Calculated properties

| Compound | Symmetry | Theory | DOS at the Fermi level [per eV per atom] |
|---|---|---|---|
| Zr3Zn4 | I4/mmm | r2SCAN meta-GGA | 0.56 |
| Ag₅Al₂ | P1̄, no. 2 | r2SCAN meta-GGA | 0.25 |
| TiNb₄Sn | Cmmm, no. 65 | r2SCAN meta-GGA | 0.68 |
| Mn2CoRu | P4/mmm | r2SCAN meta-GGA | 0.58 |
| ScFeGa2 | Pnma | r2SCAN meta-GGA | 0.42 |
| CaLaNi₆Pd₂B₂ | P6/mmm, no. 191 | r2SCAN meta-GGA | 0.24 |
| La₃Co₂Sn₇ | Cmmm, no. 65 | r2SCAN meta-GGA | 0.60 |
| Sn3S | Pmm2 | r2SCAN+rVV10 | 0.34 |